When 2H-Ag is calculated with PBE, the softest optical mode frequency at q = 0 (negative if unstable) is 65.23 cm⁻¹.

When LuCo4B4 in P4_2/n is calculated with r2SCAN, the shear modulus is 120 GPa and the Young's modulus is 307 GPa.